Simulation summary

With r2SCAN meta-GGA, we obtain for monoclinic Ti4Zn5Ga2 (space group P2/m) a unit-cell volume (11 atoms) of 169.7 Å³.
With PET-OMAD-S (machine-learned potential), we obtain for W4Ag (space group I4/m) a unit cell volume of 159.5 Å³ and a number of atoms in the cell of 10.